crystal  space group  theory  remark  result
CeZr2N4  Pnma  r²SCAN  -  unit cell volume 371.6 Å³; number of atoms in the cell 28
Cd3BiCl3  Pm  GGA-PBEsol  doubtful: the cells may differ in a second way, such as a distortion that only some of them made, so their differences needn't come from the stated change  unit cell volume 217.8 Å³; number of atoms in the cell 7
TaWIr6  P-6m2  SevenNet-0 (machine-learned potential)  -  unit cell volume 120.5 Å³; number of formula units Z 1
CrRu8  I4/mmm  MACE-MPA-0 (machine-learned potential)  -  unit cell volume 249.2 Å³; number of formula units Z 2
V2Ir5Pd  Amm2  r²SCAN  -  unit cell volume 221.4 Å³; number of atoms in the cell 16
NiCu2Al  I-4m2  EAM (force field)  -  unit cell volume 103.5 Å³; number of formula units Z 2; volume per atom 12.94 Å³
YNbO4  Cmmm  GGA-PBE  -  unit cell volume (12 atoms) 161.6 Å³
Ta2VN3  P-6  PET-OMat-S (machine-learned potential)  -  unit cell volume 65.03 Å³; number of formula units Z 1